First-principles data

MgIr3O8 in Cmmm / r²SCAN / ρ: 9.53 g/cm3 / E_compound − E_competing phases: -9 meV atom⁻¹ / cohesive energy E_c: 5.07 eV/atom / DOS(E_F): 0.42 per eV per atom
YAg2 in I4/mmm / optB86b-vdW / cell parameter a: 3.705 Å / length of lattice vector c: 9.168 Å [experimental value: a = 3.701, c = 9.201 Å (MoSi2 type)]
CsOH·2H2O in Pca21, Ca_Cs defect, Wyckoff position 4a (0.15, 0.4, 0.39) / r2SCAN with HSE06 band edges (remark: further charges may be stable) / ZPL (h⁺ capture at q = 0): 4.92 eV / relaxation energy for hole capture in charge state 0: 4.20 eV / mean phonon energy E_ph for capture of a hole by the 0 charge state: 136 meV / classical barrier for nonradiative hole capture in charge state 0: 0.03 eV
HgBeTe2 in I-42d, La_Hg defect, optimal growth conditions for forming the defect / r2SCAN+rVV10 with HSE06 band edges (remark: further charges may be stable) / formation energy (charge +1, Fermi level at VBM): 1.28 eV / formation energy (charge -1, Fermi level at VBM): 3.83 eV
Li14Mn2O9 in P-3, +3% isotropic strain within the (0001) plane / PBEsol+U / magnetization M: 0.40 μB per atom
hexagonal Re(10-11) on top of orthorhombic Sr2Sn(100) / r2SCAN+rVV10 / minimum atom–atom distance between film and substrate: 2.75 Å / interface dipole: 3.49 eV
Ti2Pt2SnSi in Pm, Ti vacancy, site 1b at 0.63 0.5 0.88 / HSE06 / (2−/−) defect level above the top of the valence band: 0.48 eV / (2−/−) defect level below the bottom of the conduction band: 0.96 eV / (3−/2−) defect level above the top of the valence band: 0.62 eV / (3−/2−) defect level below the bottom of the conduction band: 0.82 eV / (4−/3−) defect level above the top of the valence band: 0.70 eV / (4−/3−) defect level below the bottom of the conduction band: 0.74 eV
Sr2CaWO6 in P21/c, V_O defect, 4e site (0.27, 0.73, 0.45) / HSE06 (remark: further charges may be stable) / (+/2+) defect level above the top of the valence band: 3.66 eV / (+/2+) defect level below the bottom of the conduction band: 0.97 eV / (0/+) defect level above the top of the valence band: 4.19 eV
GeClBr in Pmn21 / LDA / lowest Γ-point phonon frequency excluding acoustic modes (imaginary reported as negative): 41.37 cm-1
Tl3YNp2Te6 in C2/m / r2SCAN+rVV10 shifted to the HSE06 gap / theoretical absorption onset relative to the band gap: 1.05 eV / optical absorption edge at 10 μm⁻¹ (direct transitions only): 2.13 eV / ideal solar cell efficiency for a 0.5 μm thick absorber with direct absorption only: 8.7 %
ZnGa5P6 in Cm / PBEsol / atomic volume: 19.9 Å3/atom
orthorhombic CsAgCl2, V_Ag defect, optimal growth conditions for forming the defect / r2SCAN+rVV10 with HSE06 band edges (remark: further charges may be stable) / formation energy (charge 0, Fermi level at VBM): 0.64 eV / formation energy (charge -1, Fermi level at VBM): 1.73 eV